ordered Sr0.25Ca0.75Se2 (P2) / PBE0 / calculated band gap: 2.02 eV